Ba2GdMoO6 (C2/m), (010) surface, ending in O over 2 Ba, from the bulk band edges
functional: r2SCAN+U
surface electron affinity χ: 1.58 eV

AgBiOSe (P4/nmm, No. 129)
functional: DFT-r2SCAN
E_hull: 0.0 meV per atom
cohesive energy Ec: 3.34 eV/atom
mass density: 8.96 g/cm3
energy of formation including the spin-orbit interaction: -0.603 eV/atom

Lu3Te4 (Cmmm, No. 65)
functional: DFT-r2SCAN
B0: 49 GPa

FeSiF6 (P-1, No. 2)
functional: r2SCAN+U
shear modulus: 26.3 GPa
Young modulus: 62.7 GPa
Poisson's ratio: 0.19
mass density: 3.59 g/cm3
hydrostatic bulk modulus: 29.7 GPa
universal elastic anisotropy index: 3.4